Zr3Nb11C4 in P4mm by r2SCAN → cell volume (Z = 1) 284.6 Å³
Zr2PdSb3 in P-4m2 by LDA → cell volume 128.5 Å³, number of atoms in the cell 6, volume per atom 21.42 Å³
Li2Mg[B6O7(OH)6]2·2H2O in P-1 by r²SCAN+rVV10 → cell volume (59 atoms) 503.9 Å³
La2Pd3IrSn4 in P4mm by PBE → cell volume 229.9 Å³, number of formula units Z 1